Al2CoV [P4/mmm] was studied in r2SCAN meta-GGA, where its Bader volume averaged over V sites equals 14.2 Å3, its Bader volume averaged over Co sites equals 19.4 Å3 and its Bader volume averaged over Al sites equals 8.7 Å3.
Br3CdClRb2 [Immm] was studied in r2SCAN+rVV10, where its average Bader charge of Rb equals 0.87 e, its average Bader charge of Cd equals 1.13 e, its average Bader charge of Br equals -0.71 e and its average Bader charge of Cl equals -0.73 e.
Cd8SeTe7 [F-43m] was studied in r2SCAN with spin–orbit coupling (remark: The undoped crystal's own electrons and holes change the coefficient by 10 μV/K or more up to 10¹⁸ per cm³ at 900 K, and the second set's often at heavier doping and lower temperature too. Those values hang on the gap, and on giving electrons and holes the same relaxation time. r2SCAN usually makes a gap too narrow. HSE06 gives these bands a gap of 1.12 eV), where its Seebeck coefficient at zero doping and T = 600 K equals -443 μV/K and its Seebeck coefficient at zero doping and T = 900 K equals -292 μV/K.
Within rSCAN, the Cl6PdTl2 (111) surface [Fm-3m] (11.2 Å thick film) is found to have a surface ionisation energy of 7.4 eV.
KPuBr6 [R-3] was studied in r2SCAN+rVV10, where its energy offset ΔE to the next same-spin valence band equals 0.00 eV.
Within r2SCAN meta-GGA, Nb4As3 [Cmcm] is found to have a stiffness coefficient c11 of 236 GPa, a stiffness coefficient c12 of 115 GPa, a stiffness coefficient c22 of 267 GPa, a stiffness coefficient c23 of 162 GPa and a stiffness coefficient c33 of 283 GPa.
S2Te4Ti3 [P3m1] was studied in rev-vdW-DF2, where its enthalpy of formation equals -1.0 eV/atom.
Within r2SCAN meta-GGA, DyN2Zr3 [Amm2] is found to have an enthalpy of formation of -1.3 eV/atom.
C7H2F4N2O [P2_1/c] was studied in r2SCAN+rVV10, where its enthalpy of formation equals -0.6 eV/atom.
AgIn4PtSr2 [Amm2] was studied in r2SCAN meta-GGA, where its enthalpy of formation equals -0.6 eV/atom.
Pd3Ti4Zn2 [P-3m1] was studied in r2SCAN meta-GGA, where its average Bader charge of Ti equals 1.29 e, its average Bader charge of Pd equals -1.41 e and its average Bader charge of Zn equals -0.47 e.
γ-Ni2Zn11 was studied in r2SCAN meta-GGA, where its n(Ni 3d) per atom summed over filled states equals 9.1, its occupied Ni 3d band center relative to the Fermi level equals -2.29 eV, its n(Zn 3d) per atom summed over filled states equals 10 and its occupied Zn 3d band center relative to the Fermi level equals -8.15 eV.
RuS8Ta4 [P6_3/mmc] was studied in r2SCAN meta-GGA, where its stiffness coefficient c11 equals 244 GPa, its stiffness coefficient c12 equals 71.6 GPa, its stiffness coefficient c13 equals 48.2 GPa, its stiffness coefficient c33 equals 181 GPa and its stiffness coefficient c44 equals 71.0 GPa.
CsCuK4O2Se [P4/mmm] (-0.75% [001] uniaxial strain) was studied in r2SCAN meta-GGA, where its calculated minimum direct band gap equals 1.486 eV.
GeN5NbY2 [Cmc2_1] was studied in r2SCAN with spin–orbit coupling (remark: The undoped crystal's own electrons and holes change the coefficient by 10 μV/K or more up to 10¹⁸ per cm³ at 600 K and up to 10¹⁹ at 900 K, and the second set's often at heavier doping and lower temperature too. Those values, of which some even have their sign reversed, hang on the gap, and on giving electrons and holes the same relaxation time. r2SCAN usually makes a gap too narrow. HSE06 gives these bands a gap of 1.09 eV), where its undoped Seebeck coefficient at 300 K in the density-of-states scattering model equals -610 μV/K, its undoped Seebeck coefficient at 600 K in the density-of-states scattering model equals -375 μV/K and its undoped Seebeck coefficient at 900 K in the density-of-states scattering model equals -298 μV/K.
Within r2SCAN meta-GGA, Lu2MgS4 [Fd-3m] is found to have an average Bader charge of Lu of 2.01 e, an average Bader charge of Mg of 1.69 e and an average Bader charge of S of -1.43 e.